Computed values

r²SCAN + spin-orbit coupling gives holes in CaCuScTe2Se (Cmcm) (remark: The undoped crystal's own electrons and holes change the coefficient by 10 μV/K or more up to 10¹⁸ per cm³ at 600 K and up to 10¹⁹ at 900 K, and the second set's often at heavier doping and lower temperature too. Those values hang on the gap, and on giving electrons and holes the same relaxation time. r2SCAN usually makes a gap too narrow. HSE06 gives these bands a gap of 0.84 eV) a maximum PF/τ at 300 K with a Seebeck coefficient of at least 100 μV/K in magnitude of 3.6 ×10¹⁰ W/(m K² s).

r2SCAN meta-GGA gives Y4Mg3Au (P4/mmm) a per-atom electron population of the occupied Y(4d) states of 2.4, a centroid of the occupied Y 4d PDOS (EF = 0) of -1.33 eV, a per-atom electron population of the occupied Au(5d) states of 9.6 and a centroid of the occupied Au 5d PDOS (EF = 0) of -5.03 eV.

DFT (PBEsol) gives a (10-10)-oriented MnNiSe2 surface (P-3m1) (9.4 Å film) a workfunction of 4.99 eV.

r²SCAN+rVV10 with HSE06 band edges predicts that Ca2ZnN2(110) on a Si(111) substrate has a hole barrier from the film into the substrate of -0.531 eV and an electron barrier from the substrate into the film of -0.0482 eV.

r²SCAN + spin-orbit coupling predicts that mobile electrons in YTa3O9 (P21/m) has a maximum power factor per unit relaxation time (PF/τ) at 300 K of 9.9 ×10¹⁰ W/(m K² s), a maximum power factor per unit relaxation time (PF/τ) at 600 K of 21 ×10¹⁰ W/(m K² s) and a maximum power factor per unit relaxation time (PF/τ) at 900 K of 27 ×10¹⁰ W/(m K² s).

HSE06 + spin-orbit coupling predicts that holes in ullmannite-type IrSbSe (P213) has a Seebeck coefficient (1e+18 cm⁻³ doping, 300 K) of 528 uV/K, a Seebeck coefficient (1e+19 cm⁻³ doping, 300 K) of 332 uV/K, a Seebeck coefficient (1e+20 cm⁻³ doping, 300 K) of 154 uV/K and a Seebeck coefficient (1e+21 cm⁻³ doping, 300 K) of 54 uV/K.

r2SCAN meta-GGA gives beta-LaS2 (at 600 K) a third-order anharmonic force in classically sampled thermal configurations as a percent of the harmonic force of 24, a percentage contribution of four-phonon processes to the scattering of heat-carrying phonons of 9 and a tunnelling contribution as a percentage of thermal conductivity of 17.

r2SCAN meta-GGA predicts that Sr6Ag3AlSn2 (C2) (+1% uniaxial strain along [001]) has a lowest zone-center optical phonon frequency (negative if imaginary) of 13.17 cm⁻¹.